formula, symmetry, theory, result
CoCuAl2, Imm2, HSE06, volume of the conventional unit cell 97.79 Å³; number of atoms in the cell 8; volume per atom 12.22 Å³
Y4IrGa3, Pmm2, r2SCAN, unit cell volume (Z = 1) 185.5 Å³; volume per atom 23.19 Å³